With r2SCAN, we obtain for Sm₂SnS₅ (Pbam) an electric field gradient (EFG) V_zz at tin nuclei of 2.94 ×10²¹ V/m² and an asymmetry parameter of the electric field gradient at Sn of 0.69.